DFT results

RbCeZnTe₃ (space group Cmcm, #63) | r2SCAN+rVV10 | mean atoms-in-molecules (AIM) charge on Rb 0.80 e | mean atoms-in-molecules (AIM) charge on Ce 1.70 e | mean atoms-in-molecules (AIM) charge on Zn 0.52 e | mean atoms-in-molecules (AIM) charge on Te -1.01 e
InI₂F (space group Immm, #71) | r2SCAN+rVV10 | effective hole mass parallel to b 0.57 mₑ | m*h,∥c 3.0 mₑ | a-axis hole effective mass 7.5 mₑ